Calculated properties

[GGA-PBEsol] CsPbAlCl6 (space group P312, No. 149): unit cell volume = 304.4 Å³, number of formula units Z = 1
[r²SCAN] Ni3AuO (space group Pm-3m, No. 221): volume of the unit cell (5 atoms) = 56.49 Å³
[rigid-ion Morse (force field)] ordered Sn0.5Ge0.5O2 (space group I41md, No. 109): unit-cell volume (24 atoms) = 256.5 Å³
[r²SCAN] LaIrGa3 (space group I4mm, No. 107): cell volume V (10 atoms) = 199.0 Å³
[PET-MAD-S 1.6+D3(BJ) (machine-learned potential)] RbCs4F3Br2 (space group P4/mmm, No. 123): unit cell volume = 286.2 Å³, number of atoms in the cell = 10
[GGA-PBEsol] Rh4Ni (space group C2/m): cell volume V = 129.8 Å³, number of formula units Z = 2, volume per atom = 12.98 Å³
[r²SCAN] CaSi7P10 (space group P1): unit-cell volume (Z = 1) = 364.7 Å³
[PET-OMat-S (machine-learned potential)] Zr2Mo2CN3 (space group Cmmm, No. 65): volume of the unit cell (Z = 2) = 181.8 Å³
[r²SCAN] BaY2O4 (space group Fd-3m): volume of the conventional unit cell = 986.9 Å³, number of formula units Z = 8
[r²SCAN] Ba2Ca2P2O (space group I4/mmm, No. 139): unit cell volume = 361.6 Å³, number of atoms in the cell = 14, volume per atom = 25.83 Å³
[TM] Ag2HgSnS2Se2 (space group Fmm2, No. 42): conventional cell volume (Z = 4) = 831.0 Å³, volume per atom = 25.97 Å³
[r²SCAN] Tl3VSe4 (space group Pnma, No. 62): cell volume V (Z = 4) = 1004 Å³, volume per atom = 31.36 Å³
[GGA-PBEsol] PuSbTe (space group P4/nmm, No. 129): unit cell volume (Z = 2) = 160.0 Å³
[AM05] ordered AlAs0.5Sb0.5 (space group P4/nmm, No. 129): unit cell volume = 163.5 Å³, number of atoms in the cell = 8
[GGA-PBE] LuCr4Si8 (space group I4/mmm, No. 139): unit cell volume = 343.7 Å³, number of atoms in the cell = 26, volume per atom = 13.22 Å³
[MACE-MPA-0 (machine-learned potential)] yttrium scandate (space group R3c, No. 161): cell volume (hexagonal axes, Z = 6) = 396.3 Å³
[HSEsol] Ag2In2GaSn3 (space group C222, No. 21) (remark: doubtful: it relaxed to a cell whose proportions differ from the given one's by over 8%): cell volume V = 361.0 Å³, number of atoms in the cell = 16
[MS2] ThCr2Si2-type BaPd2As2 (space group I4/mmm): unit cell volume (Z = 2) = 208.1 Å³, volume per atom = 20.81 Å³
[GGA-PBEsol] ScAlN2 (space group P3m1, No. 156): unit-cell volume = 48.93 Å³, number of formula units Z = 1
[MACE-MPA-0 (machine-learned potential)] Ti3GaN (space group Cmcm, No. 63): unit cell volume = 276.2 Å³, number of formula units Z = 4
[PET-OMat-S (machine-learned potential)] BaPtZnIn (space group Cm, No. 8): unit-cell volume = 218.3 Å³, number of atoms in the cell = 8
[PET-MAD-S 1.6 (machine-learned potential)] ordered SrSe1.5S1.5 (space group P1, No. 1): unit cell volume (8 atoms) = 214.7 Å³, volume per atom = 26.83 Å³
[GGA-PBEsol] CeZr2O6 (space group Pca21, No. 29): cell volume (36 atoms) = 429.1 Å³
[LDA] rhombohedral mercury titanate (space group R3c, No. 161): cell volume (hexagonal axes) = 331.2 Å³, number of atoms in the cell = 30